{"compound": "SrBiO2I", "space_group": "Cmcm, orthorhombic", "method": "r²SCAN", "effective mass of electrons [m_e]": 0.57}